When NaLiZnO2 [P3m1] is calculated with SCAN+rVV10, the cell volume V is 52.63 Å³ and the number of atoms in the cell is 5.
We ran DFT-LDA on YAg2In [Fm-3m] and found that its cell volume V (Z = 4) is 314.7 Å³.
When spinel CdIn₂O₄ is calculated with HSE06+D3, the cell volume V (Z = 8) is 759.4 Å³.
We ran AM05 on Sr₄O₃ [P4̄3m] and found that its cell volume V (Z = 1) is 180.7 Å³ and its volume per atom is 25.81 Å³.
We ran PET-OMat-S (machine-learned potential) on HfTi₂CN₂ [P3̄m1] and found that its cell volume V is 63.59 Å³ and its number of atoms in the cell is 6.
When Fe₃Al₄ [C2/m] is calculated with DFT (PBEsol), the cell volume V (Z = 6) is 546.5 Å³.
When NaIn₂GaF₆ [Fm3̄m] is calculated with r2SCAN meta-GGA, the cell volume V is 592.0 Å³ and the number of atoms in the cell is 40.
We ran r2SCAN meta-GGA on SrAgIn₂ [R3m] and found that its cell volume V (hexagonal axes) is 345.1 Å³, its number of formula units Z is 3 and its volume per atom is 28.76 Å³.
We ran r2SCAN-L on Ir2AgAuSn8 [I4/mmm] and found that its cell volume V is 569.3 Å³ and its number of atoms in the cell is 24.
When PdNi₃Au₃In₅ [P3m1] is calculated with r2SCAN meta-GGA, the cell volume V is 228.6 Å³ and the number of atoms in the cell is 12.
When LaScB₂S₆ [R3̄] is calculated with PET-OMat-S+D3(BJ) (machine-learned potential), the cell volume V (hexagonal axes) is 645.0 Å³ and the number of formula units Z is 3.
When Ge₂Al₂Te₅ [P3̄m1] is calculated with DFT-LDA, the cell volume V (Z = 1) is 233.9 Å³.
We ran vdW-DF2 on MgIrRhAl [F4̄3m] and found that its cell volume V is 240.4 Å³ and its number of atoms in the cell is 16.
We ran r2SCAN meta-GGA on PbPO₃F [P3₁] and found that its cell volume V (18 atoms) is 324.5 Å³ and its volume per atom is 18.03 Å³.
We ran PET-OMAD-S (machine-learned potential) on Sn₂GeN₄ [P2₁/m] and found that its cell volume V (14 atoms) is 212.2 Å³.
We ran PET-OMat-S (machine-learned potential) on Sr₂Pd₄Si₃ [I4̄m2] and found that its cell volume V is 366.0 Å³ and its number of atoms in the cell is 18.
When Al₂B₃As₃P₂ [Cm] is calculated with PET-MAD-S 1.6+D3(BJ) (machine-learned potential), the cell volume V is 315.3 Å³, the number of formula units Z is 2 and the volume per atom is 15.76 Å³.
When LiAlTe2 [R3m] is calculated with LAK, the cell volume V (hexagonal axes) is 372.5 Å³, the number of atoms in the cell is 12 and the volume per atom is 31.04 Å³.
When Pb₃C₁₂ClF₅ [P1] is calculated with r2SCAN+rVV10, the cell volume V (21 atoms) is 283.3 Å³ and the volume per atom is 13.49 Å³.
We ran r2SCAN meta-GGA on La₅Mg₃ [P4/mmm] and found that its cell volume V (8 atoms) is 267.0 Å³.
We ran DFT-LDA on Pb₂Sn₂MgTe₅ [R3m] and found that its cell volume V (hexagonal axes, Z = 3) is 909.2 Å³.
When Ge₂N₃H [Cmc2₁] is calculated with r2SCAN+rVV10, the cell volume V (24 atoms) is 273.1 Å³.
We ran DFT-LDA on CFN [Pmmn] (remark: doubtful: it relaxed to a cell whose proportions differ from the given one's by over 8%) and found that its cell volume V is 89.51 Å³ and its number of formula units Z is 2.
When AgAuCu₄Ga₂Te₈ [Imm2] is calculated with r2SCAN meta-GGA, the cell volume V (32 atoms) is 877.1 Å³.